At the HSE06 hybrid DFT level, AgCeCl6Cs2 (Fm-3m) shows a calculated lowest direct bandgap of 4.74 eV.
According to HSE06 hybrid DFT, La2Na3ScSe6 (C2/m) has a calculated lowest direct bandgap of 2.95 eV, a calculated band gap with SOC of 2.53 eV and a calculated min. direct gap (incl. SOC) of 2.93 eV.
According to HSE06 hybrid DFT, Tl2CO3 (thallium carbonate) (C2/m) has a calculated lowest direct bandgap of 4.01 eV, a calculated band gap with SOC of 3.47 eV and a calculated min. direct gap (incl. SOC) of 3.85 eV.
At the HSE06 hybrid DFT level, AgAsKPaSe2 (Cmcm) shows a calculated lowest direct bandgap of 1.52 eV and a calculated band gap with SOC of 1.17 eV.
According to HSE06 hybrid DFT, CoF6Re (R-3) has a calculated lowest direct bandgap of 4.46 eV.
At the HSE06 hybrid DFT level, BaGdCuTe3 (Cmcm) shows a calculated lowest direct bandgap of 1.49 eV.
According to HSE06 hybrid DFT, RbNa2In3Br6 (C2/m) has a calculated lowest direct bandgap of 3.17 eV and a calculated band gap with SOC of 3.14 eV.
According to r²SCAN0, rock-salt tin telluride (Fm-3m) has a calculated lowest direct bandgap of 0.80 eV. Measurements on SnTe (Fm-3m) find a band gap of 0.18 eV.
At the HSE06 hybrid DFT level, K2UTiS6 (Cm) shows a calculated lowest direct bandgap of 1.04 eV, a calculated band gap with SOC of 0.79 eV and a calculated min. direct gap (incl. SOC) of 0.91 eV.
According to HSE06 hybrid DFT, Er2Li3Se6Y (C2/m) (remark: 4f levels left out) has a calculated lowest direct bandgap of 3.01 eV.
According to HSE06 hybrid DFT, Cu3In8GaSe14 (P1) has a calculated lowest direct bandgap of 1.65 eV and a calculated band gap with SOC of 1.56 eV.
According to HSE06 hybrid DFT, MnNa4O4 (P-1) has a calculated lowest direct bandgap of 2.53 eV.